Simulation summary

PET-OMat-S (machine-learned potential) predicts that Zr2FeSi2 (P4/mbm) has a unit cell volume of 162.9 Å³ and a number of formula units Z of 2.